DFT results

Q: What does rVV10 give for WCl3Br (space group Immm, orthorhombic)?
A: The cell volume (20 atoms) is 491.2 Å³.

Task: estimate the r2SCAN meta-GGA result for Mg9Tl2Pb2 (space group P4/mmm, tetragonal).
Answer: volume of the conventional unit cell 326.3 Å³ and number of formula units Z 1

Q: What does SevenNet-l3i5+D3(BJ) (machine-learned potential) give for HfZr3O8 (space group P-4m2, tetragonal)?
A: The volume of the unit cell is 136.5 Å³, the number of formula units Z is 1 and the volume per atom is 11.38 Å³.

Q: What does MS2 give for zinc-blende BP (space group F-43m)?
A: The cell volume V is 92.43 Å³, the number of atoms in the cell is 8 and the volume per atom is 11.55 Å³.

Q: What does Stillinger-Weber (force field) give for CdZn3Te4 (space group P3m1, trigonal)?
A: The unit-cell volume is 237.5 Å³ and the number of atoms in the cell is 8.

Task: estimate the HISS result for BaCoIrCu (space group Cm, monoclinic) (remark: doubtful).
Answer: unit cell volume 179.9 Å³, number of formula units Z 2 and volume per atom 22.49 Å³

Task: estimate the r²SCAN+rVV10 result for Sc2C (space group P-3m1).
Answer: unit cell volume 53.70 Å³, number of formula units Z 1 and volume per atom 17.90 Å³

Q: What does r2SCAN meta-GGA give for D023 hafnium trialuminide (space group I4/mmm, tetragonal)?
A: The unit-cell volume is 269.6 Å³ and the number of formula units Z is 4.

Q: What does r²SCAN+rVV10 give for In2S3 (indium sulfide) (space group Imm2, orthorhombic)?
A: The cell volume (Z = 2) is 258.6 Å³.

Task: estimate the r2SCAN meta-GGA result for HgCd3SeTe3 (space group Cm, monoclinic).
Answer: unit cell volume (16 atoms) 539.3 Å³

Task: estimate the r2SCAN meta-GGA result for LaRu2AsN (space group Cmcm, orthorhombic).
Answer: cell volume V 323.4 Å³ and number of atoms in the cell 20

Task: estimate the r²SCAN+rVV10 result for LaBN2 (space group R-3c, rhombohedral).
Answer: volume of the conventional unit cell (hexagonal axes) 929.5 Å³ and number of atoms in the cell 72